Calculated properties

## InTc₂Hf₃ [P4/mmm]
DFT-r2SCAN results
field gradient Vzz (Tc): 5.47 ×10²¹ V/m²
field gradient's asymmetry (Tc): 0.00
quadrupole coupling size (Tc): 17.0 MHz
highest NQR line (Tc): 2.84 MHz
field gradient Vzz (In): -2.45 ×10²¹ V/m²
field gradient's asymmetry (In): 0.00

## NpNiYO₆ [P3̄1c]
r2SCAN+U results
field gradient Vzz (Y): -2.83 ×10²¹ V/m²
field gradient's asymmetry (Y): 0.00
field gradient Vzz (Ni): -0.82 ×10²¹ V/m²
field gradient's asymmetry (Ni): 0.00
quadrupole coupling size (Ni): 3.23 MHz
highest NQR line (Ni): 1.61 MHz

## ScCaSe₂ [R3̄m]
DFT-r2SCAN results
field gradient Vzz (Ca): -0.30 ×10²¹ V/m²
field gradient's asymmetry (Ca): 0.00
quadrupole coupling size (Ca): 0.299 MHz
highest NQR line (Ca): 0.064 MHz
field gradient Vzz (Sc): -0.26 ×10²¹ V/m²
field gradient's asymmetry (Sc): 0.00

## YKGeS₃ [P2₁/m]
r2SCAN+rVV10 results
field gradient Vzz (K): -1.41 ×10²¹ V/m²
field gradient's asymmetry (K): 0.03
quadrupole coupling size (K): 2.05 MHz
highest NQR line (K): 1.03 MHz
field gradient Vzz (Y): 1.61 ×10²¹ V/m²
field gradient's asymmetry (Y): 0.86

## RhNa₂F₆ [P4₂/mnm]
DFT-r2SCAN results
field gradient Vzz (Na): 0.49 ×10²¹ V/m²
field gradient's asymmetry (Na): 0.94
quadrupole coupling size (Na): 1.22 MHz
highest NQR line (Na): 0.696 MHz
field gradient Vzz (Rh): -22.7 ×10²¹ V/m²
field gradient's asymmetry (Rh): 0.01

## C₃H₅AgOS₂ [P2₁/c]
r2SCAN+rVV10 results
field gradient Vzz (Ag): 10.7 ×10²¹ V/m²
field gradient's asymmetry (Ag): 0.38
field gradient Vzz (O): 16.0 ×10²¹ V/m²
field gradient's asymmetry (O): 0.38
quadrupole coupling size (O): 9.93 MHz
highest NQR line (O): 2.90 MHz

## AlWZr [Imma]
DFT-r2SCAN results
field gradient Vzz (Zr): -3.44 ×10²¹ V/m²
field gradient's asymmetry (Zr): 0.06
quadrupole coupling size (Zr): 14.7 MHz
highest NQR line (Zr): 4.39 MHz
field gradient Vzz (W): 8.96 ×10²¹ V/m²
field gradient's asymmetry (W): 0.83

## FePd4In [C2/m]
DFT-r2SCAN results
field gradient Vzz (Fe): -1.53 ×10²¹ V/m²
field gradient's asymmetry (Fe): 0.52
field gradient Vzz (In): -3.33 ×10²¹ V/m²
field gradient's asymmetry (In): 0.73
quadrupole coupling size (In): 62.2 MHz
highest NQR line (In): 9.90 MHz